Calculated properties

compound & symmetry & theory & highest direction-averaged electron power factor (PF), modelled by a fit to full matrix elements [μW/(cm K²)] \\
\hline
LiBaP & P-6m2 & a model fitted to full electron-phonon transport (PBEsol, on bands fitted to HSE06's) & 3.7 \\